Simulation summary

With DFT (r2SCAN), we obtain for Mn4ZnInC2 (P-6m2) a shortest Mn–C distance of 1.99 Å, a shortest Mn–Zn distance of 2.70 Å and a shortest Mn–In distance of 2.86 Å.
With DFT (r2SCAN), we obtain for aluminium monoxycarbide (P4̄m2) a shortest Al–C distance of 1.91 Å and a shortest Al–O distance of 1.96 Å.
Calculations on MnYSr₂S₅ (Cmc2₁) with DFT (r2SCAN) yield a shortest Mn–S distance of 2.21 Å, a shortest Y–S distance of 2.62 Å and a shortest Sr–S distance of 2.99 Å.
Calculations on NpKF₄ (Cmmm) with r2SCAN+U yield a shortest Np–F distance of 2.42 Å and a shortest K–F distance of 2.68 Å.
Calculations on CuIrMg₂ (P4/mmm) with DFT (r2SCAN) yield a shortest Mg–Cu distance of 2.68 Å and a shortest Mg–Ir distance of 2.68 Å.
Calculations on MoZnN₂ (P6₃mc) with DFT (r2SCAN) yield a shortest Zn–N distance of 1.88 Å and a shortest Mo–N distance of 2.07 Å.
With r2SCAN+rVV10, we obtain for ZnCaBaSb₂ (Cmc2₁) a shortest Zn–Sb distance of 2.74 Å, a shortest Ca–Sb distance of 3.14 Å and a shortest Ba–Sb distance of 3.47 Å.
Calculations on Sn₂Au₄La₃ (C2/m) with DFT (r2SCAN) yield a shortest Au–Sn distance of 2.76 Å and a shortest La–Au distance of 3.19 Å.